Simulation summary

## dolomite MgCaC2O6, +0.5% uniaxial strain parallel to [0001]
DD-RSH-CAM results
theoretical smallest direct gap: 10.68 eV

## C14H15N3O4 (P-1)
r²SCAN+rVV10 results
H–O nearest-neighbor distance: 0.98 Å
H–N nearest-neighbor distance: 1.03 Å
C–H nearest-neighbor distance: 1.08 Å
C–O nearest-neighbor distance: 1.24 Å
C–N nearest-neighbor distance: 1.30 Å
nearest-neighbour C–C distance: 1.37 Å

## indium aluminum nitride (In2Al3N5) (R3m), (0001) in-plane biaxial strain of +2%
DFT (PBEsol) results
total energy per atom referenced to zero strain: 10.56 meV/atom
average in-plane normal stress (+ tensile, − compressive): 6.625 GPa

## KSb2 (C2/m)
r²SCAN+rVV10 results
shear modulus μ: 12.5 GPa
tensile modulus: 31.4 GPa
negative ratio of transverse to axial strain: 0.26
D_calc: 4.46 g/cc
bulk modulus B: 20.8 GPa
universal anisotropic index: 2.3

## SrGeTeO6 (P312), electrons
HSE06 + SOC results
300 K Seebeck coefficient when doped to 1e+18 carriers per cubic centimeter: -396 uV/K
300 K Seebeck coefficient when doped to 1e+19 carriers per cubic centimeter: -206 uV/K
300 K Seebeck coefficient when doped to 1e+20 carriers per cubic centimeter: -66 uV/K

## TlFr2SbI6 (Fm-3m)
r²SCAN+rVV10 results
enthalpy of formation: -1.00 eV/atom

## Cd6SSe2Te3 (C222), neutral F interstitial (F(i)), 24-atom supercell, elemental reference states
DFT (LDA) results
remark: doubtful: it includes the strain energy of another functional's geometry
defect formation enthalpy ΔH_f: -2.67 eV

## lithium tantalum oxide (Li8TaO6) (P-1)
DFT (r2SCAN) results
average on-site IFC (Li): 91 N/m
average on-site IFC (Ta): 429 N/m
average on-site IFC (O): 173 N/m

## mercury zinc sulfide (Hg2ZnS3) (Cmc21), Ni dopant on a Zn site (NiZn)
r²SCAN with HSE06 band edges results
remark: further charges may be stable
emission linewidth at 300 K for electron capture by the +1 charge state: 0.28 eV

## Pa-3 SrN2O6(111) on Fm-3m Li2Se(111)
r²SCAN+rVV10 results
ideal work of separation (W_sep): 0.25 J/m2
shortest film–substrate distance: 1.98 Å
interfacial dipole shift: 0.14 eV

## Ba2SH2 (P-3m1)
DFT (PBEsol) results
remark: without LO-TO splitting
maximum zone-center phonon frequency (no LO-TO splitting): 745 cm⁻¹

## TiCoPtAl (F-43m)
hybrid DFT (HSE06) results
theoretical energy gap for one spin direction: 1.26 eV

## sodium yttrium scandium sulfide (Na2YScS4) (R-3m)
DFT (r2SCAN) results
net magnetic moment μ: 0.00 μ_B/atom

## protactinium americium oxide (Pa2AmO7) (R-3m)
DFT (r2SCAN) results
Pa–O nearest-neighbor distance: 2.09 Å
Am–O nearest-neighbor distance: 2.25 Å

## Rb2SeBr2Cl4 (I4/mmm)
r²SCAN + SOC results
valence-band spin splitting Δ_v: 0.00 meV
linear spin-splitting coefficient for holes: 0.00 eV Å
spin-splitting energy ΔE (CB): 0.00 meV
CB spin-splitting coefficient α: 0.00 eV Å

## vanadium sulfide (V9S8) (P1)
DFT (r2SCAN) results
energy separation to the next valence band of the same spin: 0.05 eV

## MnCaS2O8 (C2/m)
SCAN+rVV10 results
maximum local spin moment: 4.581 μ_B

## cristobalite-like BPO4, B self-interstitial (B(i))
r²SCAN with HSE06 band edges results
ZPL position for electron capture by a center of charge +3: 5.53 eV
relaxation energy E_rel (electron capture, initial charge +3): 3.10 eV
PL peak position for radiative electron capture by the +3 charge state: 2.43 eV
emission linewidth at 300 K for electron capture by the +3 charge state: 0.99 eV

## C20H22Br2I2N8O4S2 (P-1)
r²SCAN+rVV10 shifted to the HSE06 gap results
threshold energy for direct absorption of 1 per micrometer: 3.19 eV
theoretical E_onset − E_g: 0.03 eV
direct contribution to the absorption coefficient at 589 nm: 0.00 per μm
ideal solar cell efficiency η (thickness L = 0.5 μm, direct absorption): 2.5 %

## Mo-Pd-Pt compound Mo2Pd5Pt5 (C2/m)
DFT (r2SCAN) results
average Bader volume of Mo: 12.5 Å^3
average Bader volume of Pd: 14.5 Å^3
average Bader volume of Pt: 16.6 Å^3

## strontium zinc oxide (SrZn2O3) (Immm)
DFT (r2SCAN) results
V/N: 12.4 A^3/atom

## barium scandium zirconium oxide (Ba3Sc2ZrO9) (P-3m1)
rMS-RPBEl results
electronic density of states near the Fermi level (within about 0.4 eV): 0.797 states/eV per atom

## a-ZrO2 with a PbTa overlayer
DFT (r2SCAN) results
remark: a learned potential made the glass
metal work function after separation from the dielectric: 4.08 eV
unrelaxed work of adhesion: 0.416 J/m2

## iron cobalt arsenide (FeCoAs2) (Pmn21)
DFT (r2SCAN) results
V/N: 13.4 A^3/atom

## W3TiS7Te (P3m1)
r²SCAN+D3(BJ) results
bulk modulus K: 57 GPa

## w-AlN, vacancy-H pair (V(N)–H(i))
PBE0 results
remark: the atom fills the vacancy
charge-state transition level (2+/0) referenced to the VBM: 3.56 eV

## sodium barium aluminum hydride (NaBa2Al2H11) (I4/mmm)
r²SCAN shifted to the HSE06 gap results
threshold energy for direct absorption of 1 per micrometer: 3.89 eV
theoretical E_onset − E_g: 0.39 eV
threshold energy for direct absorption of 10 per micrometer: 4.86 eV
direct contribution to the absorption coefficient at 589 nm: 0.00 per μm
ideal solar cell efficiency η (thickness L = 0.5 μm, direct absorption): 0.1 %

## thulium silver telluride (TmAgTe2) (P-3m1)
r²SCAN+rVV10 results
VBM-referenced center of mass of the occupied Te 5p partial DOS: -2.77 eV

## hafnium gallium antimonide (Hf2GaSb3) (P-4m2), external pressure of 3 GPa
rSCAN results
V/N: 21.4 A^3/atom

## sodium silver manganese chloride (Na2AgMnCl5) (Cmc21)
r²SCAN+U results
theoretical bandgap: 3.46 eV

## Zr-Ni-Zn-Al compound Zr2Ni4ZnAl (P-3m1), (10-10) surface plane, 3.5 Å thin film
HISS results
vacuum work function: 3.55 eV

## erbium iron boride (ErFe4B) (P6/mmm)
DFT (r2SCAN) results
enthalpy of formation: -0.20 eV/atom